compound, symmetry, case, functional, remark, result
Nb5Ru10AlB4, "P4/m, #83", -, r²SCAN, -, bare conduction-electron plasma energy E_p 3.18 eV; smallest principal Drude plasma energy ħω_p 1.99 eV; solar energy absorption of an opaque layer 46 %; daylight transmittance of a 10 nm film 12 %; spectral width of the indefinite-permittivity range 0.00 eV; absorptive part ε_2 of the interband dielectric function averaged from 800 to 2500 nm 17
SrCu2F8, "C2/m, #12", -, r2SCAN+rVV10, without LO-TO splitting, highest-frequency Γ mode without LO–TO splitting 674 cm^-1
NaPu(CO3)2, "Pmc21, #26", -, r²SCAN, -, effective mass of electrons 45.00 m_0
Cu(ClO3)2, "P21, #4", -, r2SCAN+U, the magnetic order is undecided, largest local moment 0.73 Bohr magnetons; magnetisation μ_0M 0.09 T; FM stabilisation energy against the most favourable competing order 0.0 meV per magnetic atom
TiCl2, "R3m, #160", "free-standing 2D crystal, layer count 4", rVV10, -, cleavage energy E_cl 0.36 J m⁻²
Bi2CuSnSe5, "Cmc21, #36", -, r2SCAN+rVV10, -, orbital-resolved DOS at E_F for Bi 6s (eV⁻¹ per Bi atom) 0.010; orbital-resolved DOS at E_F for Bi 6p (eV⁻¹ per Bi atom) 0.10; orbital-resolved DOS at E_F for Cu 3d (eV⁻¹ per Cu atom) 0.16; orbital-resolved DOS at E_F for Sn 5s (eV⁻¹ per Sn atom) 0.52; orbital-resolved DOS at E_F for Sn 5p (eV⁻¹ per Sn atom) 0.070; orbital-resolved DOS at E_F for Se 4p (eV⁻¹ per Se atom) 0.28
Ba5CrN5, "C2/m, #12", -, r2SCAN+rVV10, -, E_above_hull 0.0 meV per atom; cohesive energy 4.52 eV per atom; density 5.00 g/cm3
Sr2MgPd4Bi3, "P-4m2, #115", -, r2SCAN+rVV10, -, DOS(E_F) (with SOC) 0.47 per eV per atom